DFT results

| compound | method | work of separation [J/m²] | shortest distance across [Å] | interface dipole [eV] |
|---|---|---|---|---|
| AlSb(110)/Sr2SnS4(100) interface | r2SCAN+rVV10 | 0.73 | 2.37 | 1.37 |
| SrMg2Sb2(10-11)/BeSiN2(100) interface | r2SCAN+rVV10 | 1.30 | 1.99 | -1.19 |